Simulation summary

Measurements on PbF2 (cubic, Fm-3m) find a band gap of 5.0 eV. DFT-HSE06 predicts that trigonal lead(II) fluoride in No. 157 has a calculated band gap of 4.5 eV. DFT-r2SCAN predicts that KNaBe2F6 in P21 has an enthalpy of formation of -3.3 eV atom⁻¹. r2SCAN+U gives monoclinic CrTiSiO5 in No. 5 a maximum spin polarization of the current over all directions of 0.0 %, a maximum altermagnetic spin splitting of 0.00 eV and a mean altermagnetic spin-splitting energy ⟨ΔE⟩ of 0.000 eV. DFT-PBE gives double perovskite Ca2ScTaO6 a cell volume per atom of 12 Å^3/atom.